{"compound": "C24H26N6O4", "space_group": "No. 2", "method": "r2SCAN+rVV10", "energy above the hull (EAH) [meV per atom]": 181, "energy of cohesion [eV per atom]": 4.95, "theoretical density [g/cm3]": 1.49}
{"compound": "C14H18N4O4S2", "space_group": "No. 2", "method": "r2SCAN+rVV10", "energy above the hull (EAH) [meV per atom]": 343, "energy of cohesion [eV per atom]": 4.55, "theoretical density [g/cm3]": 1.46}
{"compound": "Cd3ZnCl8", "space_group": "No. 166", "method": "r2SCAN+rVV10", "energy above the hull (EAH) [meV per atom]": 13, "energy of cohesion [eV per atom]": 2.76, "theoretical density [g/cm3]": 3.99}
{"compound": "La3Cr2AmV2O12", "space_group": "No. 3", "method": "r2SCAN+U", "energy above the hull (EAH) [meV per atom]": 31, "theoretical density [g/cm3]": 7.44, "formation energy E_f calculated with spin–orbit coupling (SOC) [eV per atom]": -3.131}
{"compound": "C28H24N4O14S6", "space_group": "No. 2", "method": "r2SCAN+rVV10", "energy above the hull (EAH) [meV per atom]": 404, "energy of cohesion [eV per atom]": 4.79, "theoretical density [g/cm3]": 1.77}
{"compound": "francisite-type BiCu3O2(SeO3)2I", "method": "r2SCAN+U+rVV10", "energy above the hull (EAH) [meV per atom]": 0.0, "theoretical density [g/cm3]": 5.96, "formation energy E_f calculated with spin–orbit coupling (SOC) [eV per atom]": -0.915}
{"compound": "Rb5NbS4Cl2", "space_group": "No. 38", "method": "r2SCAN+rVV10", "energy above the hull (EAH) [meV per atom]": 61, "energy of cohesion [eV per atom]": 3.84, "theoretical density [g/cm3]": 2.86}
{"compound": "Ca6AgGa", "space_group": "No. 139", "method": "r2SCAN", "energy above the hull (EAH) [meV per atom]": 51, "energy of cohesion [eV per atom]": 2.47, "theoretical density [g/cm3]": 2.59}